Calculated properties

Q: What does MACE-MPA-0 (machine-learned potential) give for BaRh₂Sn in P6₃/mmc?
A: The unit cell volume (Z = 2) is 203.9 Å³ and the volume per atom is 25.49 Å³.

Q: What does DFT (PBEsol) give for MgCdHg₂Te₄ in Pm?
A: The unit cell volume is 273.2 Å³ and the number of atoms in the cell is 8.

Q: What does r2SCAN+rVV10 give for SrPdBi₂ in P4/nmm?
A: The unit cell volume is 225.9 Å³ and the number of atoms in the cell is 8.

Task: estimate the DFT (r2SCAN) result for half-Heusler NaMgP in F-43m.
Answer: unit cell volume (12 atoms) 251.9 Å³ and volume per atom 20.99 Å³

Task: estimate the HISS result for Li₂Pd₃O₄ in Immm.
Answer: unit cell volume (18 atoms) 198.6 Å³

Task: estimate the PET-MAD-S 1.6 (machine-learned potential) result for Sn₃CdS₄ in Pm-3m.
Answer: unit cell volume (Z = 1) 188.9 Å³

Q: What does AM05 give for Sn₂BO₃Br in P321?
A: The unit cell volume (7 atoms) is 136.6 Å³.

Q: What does rVV10 give for Zr₃WSe₈ in R-3m?
A: The unit cell volume (hexagonal axes) is 906.5 Å³, the number of formula units Z is 3 and the volume per atom is 25.18 Å³.